DFT results

rhombohedral Al₅P₂As₂Sb (R3m) by DFT-HSE06 -> unit cell volume (hexagonal axes) 692.9 Å³, number of formula units Z 3
ZrRuAl (P-62m) by DFT-r2SCAN -> unit cell volume (9 atoms) 152.8 Å³, volume per atom 16.98 Å³